Simulation summary

We ran DFT-HSE06 on Cu2HgGeSeS2Te (space group Cm, monoclinic) and found that its volume of the unit cell is 369.1 Å³, its number of atoms in the cell is 16 and its volume per atom is 23.07 Å³.
When CsPbSb (space group Cmc2_1, orthorhombic) is calculated with DFT-PBEsol, the volume of the unit cell is 501.7 Å³ and the number of atoms in the cell is 12.
We ran r2SCAN+rVV10 on Li2ZnGe (space group P6_3/mmc, hexagonal) and found that its unit-cell volume is 127.8 Å³ and its number of formula units Z is 2.
We ran r2SCAN+D4 on arsenolite (As4O6) (space group Fd-3m, cubic) and found that its unit cell volume is 1326 Å³ and its number of atoms in the cell is 80.
We ran rev-vdW-DF2 on WMoSe2Te2 (space group P3m1, trigonal) and found that its unit cell volume is 136.9 Å³ and its number of formula units Z is 1.
We ran DFT-r2SCAN on Sc2Rh6B (space group Fm-3m, cubic) and found that its cell volume V (36 atoms) is 505.4 Å³.
We ran PET-OMat-S+D3(BJ) (machine-learned potential) on ordered ZnS0.5Te0.5 (space group P3m1, trigonal) and found that its unit-cell volume is 94.94 Å³, its number of atoms in the cell is 4 and its volume per atom is 23.73 Å³.
When Sc5MgNi6 (space group Immm) is calculated with DFT-r2SCAN, the unit cell volume (24 atoms) is 367.4 Å³.
When Y4Ga2Al (space group R-3m, rhombohedral) is calculated with DFT-r2SCAN, the unit cell volume (hexagonal axes, 21 atoms) is 534.6 Å³.
When Bi3GaSe6 (space group R3m, rhombohedral) is calculated with r2SCAN+D3(BJ)+SOC, the volume of the conventional unit cell (hexagonal axes) is 808.0 Å³ and the number of atoms in the cell is 30.
When WMoSiN (space group Pmm2, orthorhombic) is calculated with DFT-PBE, the unit cell volume (4 atoms) is 51.67 Å³.
We ran DFT-PBE on SbAlO3 (space group R-3c) and found that its volume of the unit cell (hexagonal axes, 30 atoms) is 322.2 Å³ and its volume per atom is 10.74 Å³.